Computed values

r2SCAN + SOC run on In3 Rh1 (P4_2/mnm), holes (remark: The undoped crystal's own electrons and holes change the coefficient by 10 μV/K or more up to 10²¹ per cm³ at 300 K, up to 10²¹ at 600 K and up to 10²¹ at 900 K, and the second set's often at heavier doping and lower temperature too. Those values, of which some even have their sign reversed, hang on the overlap, and on giving electrons and holes the same relaxation time. HSE06 gives these bands no gap) finished: thermopower at room temperature for a doping level of 1e+18 cm⁻³ = -2 μV/K, thermopower at room temperature for a doping level of 1e+19 cm⁻³ = -2 μV/K, thermopower at room temperature for a doping level of 1e+20 cm⁻³ = -3 μV/K, thermopower at room temperature for a doping level of 1e+21 cm⁻³ = -8 μV/K